Simulation summary

BaGa(BO₃)F₂ in P6₃/m / r²SCAN / field gradient Vzz (Ba): -1.31 ×10²¹ V/m² / field gradient's asymmetry (Ba): 0.00 / quadrupole coupling size (Ba): 7.49 MHz / highest NQR line (Ba): 3.74 MHz / field gradient Vzz (Ga): 5.87 ×10²¹ V/m² / field gradient's asymmetry (Ga): 0.00